GeKRbSe3 (space group P-1, No. 2) was studied in r²SCAN+rVV10, where its hole effective mass at 5° from the a axis equals 1.1 m₀, its mh at 5° to the (001) plane normal equals 5.6 m₀ and its hole effective mass at 6° from the normal to the ac plane equals 14 m₀.